Simulation summary

BaBi2Mo4O16 (space group C2/c) | r2SCAN | mean Bader charge (Ba): 1.74 e | mean Bader charge (Bi): 2.13 e | mean Bader charge (Mo): 2.74 e | mean Bader charge (O): -1.06 e
GaNbO4 (gallium niobate) (space group C2/m, #12), T/K = 600 | r2SCAN | lattice thermal conductivity: 4.6 W/(m K) | isotopically pure lattice thermal conductivity: 4.6 W/(m K) | lattice thermal conductivity in 100 nm grains: 3.5 W/(m K) | lattice thermal diffusivity: 1.5 mm²/s | isochoric heat capacity: 3.04 MJ/(m³ K) | heat capacity weighted anharmonic linewidth percent of frequency: 5.3
BaSb2O6 (barium antimonate) (space group P4/mmm, #123), (001) in-plane biaxial strain of +1% | vdW-DF-C09 | density of states within about 0.2 eV of the Fermi level: 0.333 states/eV per atom | energy relative to the unstrained cell: 2.407 meV/atom | mean in-plane stress, positive in tension: 2.460 GPa
HfV3C2As2 (space group P3m1, #156) | r2SCAN | bulk modulus: 203 GPa
Sr2MgBiSb (space group Cmc21, #36), C substitutional on Bi, growth conditions giving the lowest defect formation energy | r2SCAN+rVV10 with HSE06 band edges (remark: further charges may be stable) | formation energy with Fermi level at valence band top (charge 0): 2.78 eV | formation energy with Fermi level at valence band top (charge -1): 3.13 eV
ordered Hf0.5Zr0.5Al2 (space group F-43m, #216) | r2SCAN | lattice constant a: 7.460 Å | density: 6.042 g/cm³ | mean distance to the nearest neighbour: 2.788 Å
Ra2SrRuO6 (space group Fm-3m) | r2SCAN | volume: 16.1 Å³ per atom
ordered Mo0.5W0.5 (space group P4/nmm, #129), (4,4) superlattice | PET-OMAD-S (machine-learned potential) | bulk modulus: 277 GPa